DFT results

Crystal, Symmetry, Functional, Reflectance (450 nm) [%], Reflectance (550 nm) [%], Reflectance (633 nm) [%], Reflectance (650 nm) [%]
Nb6WMo, Amm2, r2SCAN, 58, 57, 58, 59